Computed values

1. lithium tellurite (Li₂TeO₃) [No. 15]: r2SCAN+rVV10 electron affinity E_EA of the free-standing monolayer 1.24 eV, layer thickness between outermost atomic planes 4.33 Å, bulk layer spacing d 6.65 Å, shortest distance between atoms in adjacent layers 3.26 Å
2. AgBi₂F₁₂ [No. 2]: r2SCAN+rVV10 electron affinity E_EA of the free-standing monolayer 8.75 eV, layer thickness between outermost atomic planes 7.91 Å, bulk layer spacing d 8.42 Å, shortest distance between atoms in adjacent layers 2.80 Å